Formula, Space group, Theory, Result
CSi7, P-4m2, GFN1-xTB (tight binding), unit cell volume (Z = 1) 150.6 Å³
matlockite-type BaFBr, P4/nmm, DFT-r2SCAN, unit cell volume 152.5 Å³; number of atoms in the cell 6
monoclinic Tl2ZnTiS4, C2/m, PET-MAD-S 1.6 (machine-learned potential), unit cell volume (Z = 2) 353.0 Å³
tetragonal ordered In0.25Al0.75P0.5As0.5, P-4m2, DFT-r2SCAN, volume of the conventional unit cell (8 atoms) 182.8 Å³